compound & space group & theory & result \\
\hline
RuIr2Cu & P4/mmm, tetragonal & DFT-r2SCAN & average Bader charge of Ru 0.34 e; average Bader charge of Ir -0.31 e; average Bader charge of Cu 0.28 e \\
ordered Hf0.5Ti1.5Bi & C2/m, monoclinic & DFT-r2SCAN & average Bader charge of Hf 0.87 e; average Bader charge of Ti 0.59 e; average Bader charge of Bi -1.31 e \\
C12H16K2MgN12O16 & C2/m & r2SCAN+rVV10 & average Bader charge of K 0.91 e; average Bader charge of Mg 1.77 e; average Bader charge of C 1.96 e; average Bader charge of O -1.27 e; average Bader charge of N -1.35 e; average Bader charge of H 0.58 e \\
LaRu4B4 & P42/n, tetragonal & DFT-r2SCAN & average Bader charge of La 1.63 e; average Bader charge of Ru -0.15 e; average Bader charge of B -0.26 e \\
IrAl6Ge2 & P-62m, hexagonal & DFT-r2SCAN & average Bader charge of Ir -5.15 e; average Bader charge of Al 1.62 e; average Bader charge of Ge -2.29 e \\
Sc5Ge3C & P63/mcm, hexagonal & DFT-r2SCAN & average Bader charge of Sc 1.56 e; average Bader charge of Ge -1.91 e; average Bader charge of C -2.06 e \\
CaSc4Ir5 & P4/mmm, tetragonal & DFT-r2SCAN & average Bader charge of Ca 1.29 e; average Bader charge of Sc 1.63 e; average Bader charge of Ir -1.56 e \\
PbHg3F8 & Pm-3m, cubic & DFT-r2SCAN & average Bader charge of Pb 1.65 e; average Bader charge of Hg 1.36 e; average Bader charge of F -0.72 e \\
NdHO & P4/nmm & DFT-r2SCAN & average Bader charge of Nd 2.10 e; average Bader charge of O -1.42 e; average Bader charge of H -0.69 e \\
BaSr3Ir & Pmn21, orthorhombic & r2SCAN+rVV10 & average Bader charge of Ba 0.71 e; average Bader charge of Sr 0.71 e; average Bader charge of Ir -2.83 e \\
LaPtBN & P4/nmm, tetragonal & DFT-r2SCAN & average Bader charge of La 1.76 e; average Bader charge of Pt -0.66 e; average Bader charge of B 0.96 e; average Bader charge of N -2.07 e \\
ordered Sr0.5Ca0.5Sn3 & P-6m2, hexagonal & DFT-r2SCAN & average Bader charge of Sr 1.33 e; average Bader charge of Ca 1.38 e; average Bader charge of Sn -0.45 e \\
K2TlCuBr4 & Cmcm, orthorhombic & r2SCAN+rVV10 & average Bader charge of K 0.82 e; average Bader charge of Tl 0.72 e; average Bader charge of Cu 0.51 e; average Bader charge of Br -0.72 e \\
LiInHfCl6 & P-31c, trigonal & r2SCAN+rVV10 & average Bader charge of Li 0.91 e; average Bader charge of In 0.86 e; average Bader charge of Hf 2.50 e; average Bader charge of Cl -0.71 e \\
LaCu2AlGe & P4/nmm & DFT-r2SCAN & average Bader charge of La 1.52 e; average Bader charge of Cu -0.94 e; average Bader charge of Al 1.02 e; average Bader charge of Ge -0.66 e \\
KSn2Br5 & I4/mcm & r2SCAN+rVV10 & average Bader charge of K 0.86 e; average Bader charge of Sn 1.18 e; average Bader charge of Br -0.65 e \\